Calculated properties

With LDA, we obtain for SrHfBi$_{4}$Sb$_{2}$ (P$\bar{4}$m2) a unit cell volume of 223.4 Å³, a number of atoms in the cell of 8 and a volume per atom of 27.92 Å³. Calculations on CrTi$_{3}$Te$_{8}$ (R$\bar{3}$m) with r²SCAN+rVV10 yield a unit cell volume (hexagonal axes, Z = 3) of 1005 Å³ and a volume per atom of 27.91 Å³. With r2SCAN, we obtain for Zr$_{3}$Ir$_{2}$PdZnIn$_{2}$ (Amm2) a unit cell volume (18 atoms) of 332.9 Å³. With r²SCAN+rVV10, we obtain for Na3TlPa2Te6 (C2/m) a unit cell volume (24 atoms) of 802.1 Å³ and a volume per atom of 33.42 Å³. Calculations on Rh$_{4}$NiAgAl$_{6}$ (C2/m) with SOGGA11 yield a unit cell volume (Z = 2) of 333.3 Å³. With MEAM (force field), we obtain for MnFeNi2 (I4/mmm) (remark: doubtful: it relaxed to a cell whose proportions differ from the given one's by over 8%) a unit cell volume (8 atoms) of 92.62 Å³. With r2SCAN, we obtain for NaBa$_{2}$AlO$_{4}$ (Cmc2$_{1}$) a unit cell volume of 538.2 Å³ and a number of atoms in the cell of 32. With r²SCAN+D3(BJ), we obtain for Zr$_{3}$C$_{2}$As (P6$_{3}$/mmc) a unit cell volume of 181.5 Å³, a number of atoms in the cell of 12 and a volume per atom of 15.13 Å³. Calculations on Co$_{2}$PdNi$_{3}$ (P2/m) with PBEsol yield a unit cell volume of 67.20 Å³ and a number of atoms in the cell of 6. With r²SCAN+rVV10, we obtain for Mo$_{2}$TeSe$_{3}$ (Pm) a unit cell volume of 135.4 Å³ and a number of formula units Z of 1. With r²SCAN+D3(BJ), we obtain for CSe$_{2}$ (carbon diselenide) (P4$_{2}$/mnm) a unit cell volume of 184.0 Å³, a number of formula units Z of 2 and a volume per atom of 30.67 Å³. Calculations on rock-salt zirconium nitride (Fm$\bar{3}$m) with SCAN yield a unit cell volume (8 atoms) of 96.41 Å³.